Calculated properties

r²SCAN predicts that ordered Sr0.5Ca2.5GeO in I4/mmm has a D_calc of 3.571 g/cm³, an average nearest-neighbor distance ⟨dNN⟩ of 2.567 angstrom, a cell parameter a of 6.697 angstrom, a lattice constant c of 9.647 angstrom, a mean Ca–neighbor distance (2 nearest neighbors) of 2.363 angstrom and a mean Sr–neighbor distance (2 nearest neighbors) of 2.485 angstrom.

r2SCAN+U gives LiGaVO4 in C2/m a NV (300 K) of 1.9e+20 cm⁻³, a VB1–VB2 splitting in the spin channel of the VBM of 0.15 eV and an energy distance to the opposite-spin VBM of 1.51 eV.

r²SCAN gives Sr3DyRhO6 in R-3c an electron effective mass mn* (density of states) of 13 m_0, a Nc at 300 K of 1.2e+21 cm⁻³, an energy difference between the first and second conduction bands of 0.00 eV, an effective mass of holes of 5.0 m_0, a hole density-of-states effective mass of 9.6 m_0 and a NV (300 K) of 7.4e+20 cm⁻³.

r²SCAN gives Ca2AuGa5 in Cmcm an elastic modulus c11 of 103 GPa, an elastic modulus c12 of 33.5 GPa, an elastic modulus c13 of 43.9 GPa, an elastic modulus c22 of 103 GPa, an elastic modulus c23 of 41.7 GPa and an elastic modulus c33 of 125 GPa.

r²SCAN gives the (111) facet of Mn3Co4Ge6 in Cmm2 a surface formation energy of 1.32 J m-2.

r2SCAN+rVV10 shifted to the HSE06 gap gives K2LiSbS4 in I-42m a RI (long-wavelength limit) of 2.12, an ion-clamped dielectric constant of 4.48, a refractive index at 589 nm of 2.21, a long-wavelength refractive-index anisotropy of 0.117, a birefringence at 589 nm of 0.141 and an Abbe no. of 15.

r²SCAN gives Sc2Mg2PtAuZn2 in P-4m2 (remark: metallic, and in good metals electrons carry most of the heat) a ratio of bulk to shear moduli (K/G) of 2.36, a longitudinal elastic wave velocity (vl) of 4.40 km/s, a speed of sound (transverse waves) of 2.29 km/s, a Debye-averaged speed of sound of 2.56 km/s, a Debye temp. of 294 K and a minimum lattice contribution to the thermal conductivity of 0.74 W/mK.

r²SCAN gives the (10-11) surface of Ti2AlN in R-3m (ending in half a plane of Al over Ti) an average surface stress (fxx + fyy)/2 (positive in tension) of 1.2 N/m.